Computed values

* Ge3Si4C3 (space group R3m): PET-OMAD-S (machine-learned potential) average volume per atom 15 Å3/atom
* AgFe(CO3)2 (space group R-3): r2SCAN+U and HSE06 ν of the strongest IR band 1379 1/cm, IR intensity of the most intense mode 8792 km/mol, ΣI_IR 11346 km/mol, maximum polar-mode LO frequency ωLO 1558 1/cm
* K2Mo3O10 (space group C2/c): r2SCAN + spin-orbit coupling valence-band spin-splitting energy 0.00 meV, linear spin-splitting coefficient for holes 0.00 eV Å, energy separation of the spin-split conduction bands 0.00 meV, spin-splitting parameter α of the conduction band 0.00 eV Å
* LiCaRuGa3 (space group R3m), (0001) biaxial strain, ε = +1.5%: PET-OMAD-S (machine-learned potential) lowest q = 0 optical phonon frequency ν_opt (minus sign if imaginary) 102.9 1/cm
* Zr2CrCoIr2Al2 (space group P-4m2): r2SCAN meta-GGA Bader volume averaged over Zr sites 12.5 Å³, Bader volume averaged over Cr sites 13.7 Å³, Bader volume averaged over Co sites 14.8 Å³, Bader volume averaged over Ir sites 27.6 Å³, Bader volume averaged over Al sites 7.9 Å³
* LiTlNpBr5 (space group C2/c): r2SCAN+U principal component of the electric field gradient at the lithium site 0.026 ×10²¹ V/m², EFG asymmetry parameter η at the Li site 0.40, Li quadrupolar coupling constant CQ (absolute value) 0.025 MHz, highest Li NQR frequency 0.013 MHz, principal component of the electric field gradient at the thallium site 14.1 ×10²¹ V/m², EFG asymmetry parameter η at the Tl site 0.25
* Na2Ti3O7 (space group P21/m): BEEF-vdW lattice parameter a 8.656 Å, b lattice parameter 3.815 Å, c 9.273 Å, beta 101.71 deg
* InTa(PO4)2(SO4) (space group Cc), tantalum interstitial, growth conditions giving the lowest defect formation energy: r2SCAN with HSE06 band edges formation energy in the -1 charge state with the Fermi level at the valence band maximum 10.18 eV
* Na3AsSe3 (space group P213): r2SCAN+rVV10 shear modulus of elasticity 12.6 GPa, tensile modulus 32.1 GPa, transverse contraction ratio 0.27, mass density 3.69 g/cm3, modulus of hydrostatic compression 23.2 GPa, universal elastic anisotropy index 0.01
* CrH16C8O2Br2 (space group P-1), (010) surface, ending in half a plane of H over half a plane of H and HC, from the bulk band edges: HSE06 hybrid DFT surface EA 1.0 eV
* La2AgAuZn4 (space group Amm2): r2SCAN meta-GGA (remark: metallic, and in good metals electrons carry most of the heat) B/G 3.15, compressional wave velocity 3.55 km/s, speed of sound (transverse waves) 1.68 km/s, average elastic wave velocity vm 1.89 km/s, Debye temperature θD 205 K, minimum lattice thermal conductivity 0.51 W/(m K)
* Pt3Si (space group Pnma), at 300 K: r2SCAN meta-GGA median phonon mean free path for heat conduction 3.5 nm, median velocity of the phonons responsible for heat conduction 1.3 km/s, median heat-carrier lifetime 2.5 ps
* Y2Ti3O9 (space group Pnma), Al on Ti's site: the study of a defect (r2SCAN, against HSE06's band edges, with one trapped carrier's self-interaction removed) defect formation energy at mid-gap under the most favorable growth conditions 0.64 eV
* Li6SrBi2Te (space group R3m), temperature: 600, bands: hse06, carriers: electrons, doping: 19: strained cells' stresses (r2SCAN+rVV10) P-wave modulus M as provided to AMSET 60 GPa
* kyanite-type Al2GeO5, antimony-for-germanium substitution, lattice site 2i, frac. coords [0.21, 0.7, 0.07]: HSE06 hybrid DFT (+/0) defect level above the top of the valence band 3.97 eV, (+/0) defect level below the bottom of the conduction band 2.07 eV, (0/-) defect level above the top of the valence band 4.34 eV, (0/-) defect level below the bottom of the conduction band 1.70 eV
* Ti6Rh5Zn (space group C2/m): r2SCAN meta-GGA average volume per atom 15 Å3/atom
* Sr2Mg4Au3In (space group P-4m2): r2SCAN meta-GGA shear modulus of elasticity 11.0 GPa, tensile modulus 30.8 GPa, transverse contraction ratio 0.40, mass density 6.61 g/cm3, modulus of hydrostatic compression 49.3 GPa, universal elastic anisotropy index 0.35
* NiPtAu (space group I4mm): r2SCAN meta-GGA Bader partial charge averaged over Ni sites 0.46 e, Bader partial charge averaged over Pt sites -0.28 e, Bader partial charge averaged over Au sites -0.18 e
* tetragonal MgF2(101)/hexagonal WSe2(0001) interface: r2SCAN+rVV10 ideal work of separation (W_sep) 0.284 J m⁻², minimum interfacial distance 3.07 Å, interface dipole (ID) 0.260 eV
* CaVSiO5 (space group C2/c): r2SCAN+U elastic modulus c44 47.3 GPa, elastic modulus c55 107 GPa, elastic modulus c66 66.0 GPa, elastic modulus c15 47.6 GPa, elastic modulus c25 6.3 GPa, elastic modulus c35 -22.3 GPa
* BaAg2Sb2 (space group Cmme), lanthanum-for-barium substitution, 1/6 substitution: rMS-RPBEl DOS within ~0.4 eV of EF 0.270 states/eV per atom
* K2CeAcTe4 (space group P2/m): r2SCAN+rVV10 K 3p PDOS per atom integrated over occupied states 6.0, occupied K 3p band center relative to the valence band maximum -14.06 eV, Ce 5d PDOS per atom integrated over occupied states 1.7, Ce 4f PDOS per atom integrated over occupied states 1.2, occupied Ce 4f band center relative to the valence band maximum -0.14 eV, Ac 6d PDOS per atom integrated over occupied states 1.9
* HfMoSi (space group Pnma): r2SCAN meta-GGA lightness (L*) 78, CIELAB a* -3, CIE b* 2, C*ab 3
* TiSnS2 (space group P-3m1): r2SCAN+rVV10 E_form -1.1 eV per atom
* MoN2F4 (space group P-1): HSE06 hybrid DFT calculated Eg^dir 2.34 eV
* Ba2Cu4Zn5 (space group C2/m): DFT-LDA DOS within ~0.4 eV of EF 0.455 states/eV per atom
* NdZnPO (space group R-3m), 600 K: r2SCAN meta-GGA lattice contribution to the thermal conductivity 4.5 W/(m K), isotopically pure κph 4.5 W/(m K), κph with boundary scattering for 100 nm grains 3.0 W/(m K), lattice contribution to the thermal diffusivity 2.0 mm²/s, CV per unit volume 2.26 MJ/(m³ K), mode-heat-capacity-weighted average anharmonic linewidth as a percentage of frequency 4.1
* Sr3Pd3Sb (space group Cmcm): r2SCAN meta-GGA Sr-4d N(EF) per eV per Sr atom 0.60, Pd-4d N(EF) per eV per Pd atom 0.26, Sb-5s N(EF) per eV per Sb atom 0.042, Sb-5p N(EF) per eV per Sb atom 0.60
* rocksalt YbS (space group Fm-3m): r2SCAN meta-GGA Yb-5d N(EF) per eV per Yb atom 0.036, Yb-4f N(EF) per eV per Yb atom 0.94, S-3p N(EF) per eV per S atom 0.034
* C6H20Cl2N2O10 (space group C2/c), at 1.5 gigapascals: PBE0-1/3 calculated smallest direct gap 9.554 eV
* KPuSn2F8 (space group P-1): r2SCAN meta-GGA Pu-projected spin moment magnitude from a calculation with spin-orbit coupling 4.17 μ_B, net spin magnetic moment including spin–orbit interaction 4.86 μB per formula unit
* BaPtO3 (space group Pnma): HSE06 hybrid DFT total magnetic moment per atom 0.0 Bohr magnetons per atom